Calculated properties

Within r2SCAN meta-GGA, rhombohedral MnTa₃Mg₄N₈ (#166) is found to have a DOS within ~0.4 eV of E_F of 0.254 states/eV per atom, a spin polarization near E_F of 31.40 % and a largest on-site spin moment of 3.973 Bohr magnetons. Within r2SCAN+rVV10+SOC, tetragonal PdTa (#129) is found to have a DOS within ~0.4 eV of E_F of 0.559 states/eV per atom.